Computed values

Zr3GeB in Cmcm was studied in r²SCAN, where its unscreened plasma energy of the conduction electrons equals 3.01 eV, its minimum unscreened plasma energy over polarizations equals 2.36 eV, its lowest plasmon frequency equals 17.51 eV, its percentage of solar radiation absorbed by an opaque slab equals 49 %, its T_vis of a 10 nm film equals 32 % and its spectral width of the hyperbolic regime equals 0.00 eV.
Ag12Mo4O17 in P2/m was studied in r²SCAN, where its calculated density equals 6.58 g cm⁻³, its ΔE vs. competing phases equals 26 meV atom⁻¹ and its cohesive energy E_c equals 4.29 eV/atom.
AgZn2GaS4 in Aem2 was studied in N12-SX, where its calculated bandgap energy equals 1.98 eV.
Within TASK, CuBa₂O₂F in R-3m (+2% biaxial strain parallel to (0001)) is found to have a calculated min. direct gap of 3.072 eV.
Within r2SCAN+rVV10, WHf₆Si in Pm-3 is found to have a formation energy of -0.01 eV/atom.
CuY₂Se in Cmcm was studied in r²SCAN, where its Re ε_r at 633 nm wavelength equals -4.4 and its Im(ε) at 633 nm equals 7.1.
Within r²SCAN, Al₄GaMo in Cmc2₁ is found to have a plasma frequency of 3.64 eV, a r.m.s. Fermi speed of 5.32 ×10⁵ m/s, a ρλ of 20.6 ×10⁻¹⁶ Ω m², a minimum unscreened plasma frequency of 3.32 eV, a largest principal plasma frequency of 4.10 eV and a ρ_0λ along the best axis of 16.4 ×10⁻¹⁶ Ω m².
Within GGA-PBEsol, CaLaS2F in P4/nmm (remark: doubtful: the gap is so narrow that the bands may be crossed or inverted) is found to have a calculated min. direct gap of 0.078 eV.
Within r2SCAN+rVV10, P-3m1 MgCl2(0001) on C2/c SrSiO3(10-1) is found to have an ideal work of separation (W_sep) of 0.440 J/m2, a shortest distance across the interface of 1.92 Å and an interface dipole (ID) of 1.57 eV.
Within HISS+SOC, InAuMg₂ in P4/mmm is found to have a DOS within ~0.2 eV of E_F of 0.277 states/eV per atom and a mean Fermi speed of 12.87 10⁵ m/s.
Ga₂Zn₉Ba₃ in Immm was studied in r²SCAN, where its distance between the nearest zinc and gallium atoms equals 2.58 Å, its first-neighbor distance r(Zn–Zn) equals 2.59 Å and its distance between the nearest barium and zinc atoms equals 3.42 Å.
Within r2SCAN+DMFT at 600 K, CsCrV2O7 in P2/c is found to have a spectral weight on magnetic ions normalised to the total at the poorer edge of the DMFT energy gap, assigned 0 if there is no gap or a broad band sets it of 4 %.